Crystal; Symmetry; Method; Remark; Result
Ca3CoC4; C2/m; r2SCAN+rVV10; -; "volume of the conventional unit cell 241.6 Å³; number of atoms in the cell 16"
fcc Pt; -; PET-MAD-S 1.6 (machine-learned potential); -; "volume of the conventional unit cell 61.66 Å³; number of atoms in the cell 4; volume per atom 15.42 Å³"
LiMgPdSb; F-43m; r2SCAN; -; volume of the conventional unit cell (16 atoms) 275.0 Å³
Ca2PtGaN; P4/mmm; HSE06; -; "volume of the conventional unit cell 95.34 Å³; number of atoms in the cell 5; volume per atom 19.07 Å³"
BaAgPdZn2; F222; SevenNet-0 (machine-learned potential); doubtful; "volume of the conventional unit cell (Z = 4) 463.3 Å³; volume per atom 23.16 Å³"
ThAl2; P6/mmm; r2SCAN; -; volume of the conventional unit cell (3 atoms) 70.35 Å³
wurtzite ZnS; P63mc; Stillinger-Weber (force field); -; volume of the conventional unit cell (4 atoms) 78.99 Å³
SnZrSe4; C2/m; r2SCAN+rVV10; -; "volume of the conventional unit cell 319.0 Å³; number of formula units Z 2"